Computed values

Calculations on Mg3Au2In3 (P-62m, No. 189) with r²SCAN yield a Vzz(Mg) of 1.24 ×10²¹ V/m², a η of the EFG at Mg of 0.42, an unsigned quadrupole coupling constant (QCC) of Mg of 5.96 MHz, a maximum magnesium nuclear quadrupole resonance (NQR) frequency of 1.73 MHz, a Vzz(In) of 5.22 ×10²¹ V/m² and a η of the EFG at In of 1.

Calculations on AgIn2Te4 (I-4, No. 82) with r2SCAN+rVV10 yield an unscreened intraband plasma energy of 2.71 eV, a minimum unscreened ħω_p over polarizations of 2.65 eV, a lowest-energy plasmon of 14.07 eV, a solar absorptance at zero transmittance of 69 %, a luminous transmittance T_lum for a 10 nm thin film of 55 % and a bandwidth of hyperbolic dispersion of 0.00 eV.

Calculations on Ba3Ag3In (Cmcm) with anisotropic Eliashberg theory in r2SCAN yield a superconducting transition temperature from anisotropic Eliashberg theory in r2SCAN, including any correction for spin-orbit coupling of 0.4 K.

With r2SCAN+U, we obtain for NiInGaF6 (P312, No. 149) a phonon free energy at 50 K of 47 meV atom⁻¹, a phonon free energy at 100 K of 44 meV atom⁻¹, a phonon free energy at 200 K of 28 meV atom⁻¹, a phonon free energy at 298 K of 4 meV atom⁻¹, a phonon free energy at 600 K of -111 meV atom⁻¹ and a phonon free energy at 1000 K of -320 meV atom⁻¹.

With r²SCAN, we obtain for La2PdGa4Al3 (P-4m2, No. 115) a resistivity × MFP, worst axis of 43.2 ×10⁻¹⁶ Ω m².

With r2SCAN with HSE06 band edges, we obtain for an As self-interstitial in trisodium trithioarsenite (P2_13, No. 198) (under the most favorable growth conditions for the defect) a defect formation energy E^f for a mid-gap Fermi level of 1.59 eV.

Calculations on Al on Ti's site next to Ga on Ti's site in rutile TiO2 (P42/mnm) with HSE06 (remark: sensitive to the host's soft mode) yield a pair binding energy (energy released on pairing) for Fermi energy at mid-gap of 0.13 eV, a pair binding energy (energy released on pairing) for Fermi level at the host's own trapped electron's level of 0.13 eV and a pair binding energy (energy released on pairing) for neutral pair from neutral constituents of 0.51 eV.

With r2SCAN + spin-orbit coupling, we obtain for p-type transport in Ti2Pt2GaSb (I-42d, No. 122) (remark: The undoped crystal's own electrons and holes change the coefficient by 10 μV/K or more up to 10¹⁸ per cm³ at 600 K and up to 10¹⁹ at 900 K, and the second set's often at heavier doping and lower temperature too. Those values hang on the gap, and on giving electrons and holes the same relaxation time. HSE06 gives these bands a gap of 1.34 eV) a thermoelectric power at 600 K and a carrier density of 1e+18 cm⁻³ of 686 μV K⁻¹, a thermoelectric power at 600 K and a carrier density of 1e+19 cm⁻³ of 512 μV K⁻¹, a thermoelectric power at 600 K and a carrier density of 1e+20 cm⁻³ of 315 μV K⁻¹ and a thermoelectric power at 600 K and a carrier density of 1e+21 cm⁻³ of 132 μV K⁻¹.

With r²SCAN, we obtain for M'-LuTaO4 (P2/c) (+2.4% biaxial strain in the (100) plane) an energy difference ΔE with respect to the unstrained lattice of 8.652 meV atom⁻¹ and a ⟨σ∥⟩ (tension positive) of 3.873 GPa.

Calculations on La2Ni5C3 (P4/mbm, No. 127) with r2SCAN + spin-orbit coupling (remark: The undoped crystal's own electrons and holes change the coefficient by 10 μV/K or more up to 10²¹ per cm³ at 300 K, up to 10²¹ at 600 K and up to 10²¹ at 900 K, and the second set's often at heavier doping and lower temperature too. Those values hang on the overlap, and on giving electrons and holes the same relaxation time. r2SCAN can close a real gap) yield an intrinsic carrier density at 300 K of 3.6e+20 cm⁻³, an intrinsic carrier density at 600 K of 6.6e+20 cm⁻³ and an intrinsic carrier density at 900 K of 1e+21 cm⁻³.

Calculations on 3R-molybdenum(IV) selenide (R3m, No. 160) with r2SCAN+rVV10 yield a highest phonon frequency ω_max of 355 cm⁻¹, a frequency of the highest longitudinal optical (LO) mode at the Γ point of 354 cm⁻¹, an average phonon frequency of 204 cm⁻¹, a first-moment Debye temperature of 392 K, a maximum phonon gap of 29 cm⁻¹ and a zero-point energy correction of 38.0 meV atom⁻¹.

With MS-PBEl, we obtain for alpha-vanadia (Pmmn, No. 59) (+3% [001]/[010] shear strain) an electron effective mass m* of 2.81 m0.

With r²SCAN, we obtain for LaYRu2Co2B4 (C222, No. 21) a mean separation ⟨d⟩ between yttrium and its 18 closest neighbors of 3.126 Å.

With r2SCANh, we obtain for MgAl2GeO6 (P-3m1) (-2.4% biaxial strain in the (0001) plane) a calculated Eg (direct) of 2.128 eV.

Calculations on Cs8I5Br3 (R-3m, No. 166) with r2SCAN+rVV10 yield a Vzz(Br) of 0.65 ×10²¹ V/m², a η of the EFG at Br of 0.93, an unsigned quadrupole coupling constant (QCC) of Br of 4.83 MHz and a maximum bromine nuclear quadrupole resonance (NQR) frequency of 2.74 MHz.

Calculations on a-Zn0.62In0.17Ge0.15Ga0.06O1.265 with r2SCAN with HSE06's shift (remark: a learned potential made the glass) yield a real part of the refractive index at 633 nm of 2.010.